Calculated properties

1T-niobium disulfide [P-3m1, no. 164] by r²SCAN+D3(BJ) -> compression modulus 47 GPa [experiment: NbS2 (phase not stated): bulk modulus 57 GPa]
chromium(II,III) fluoride (Cr2F5) [C2/c, no. 15] by r²SCAN+U -> compression modulus 48 GPa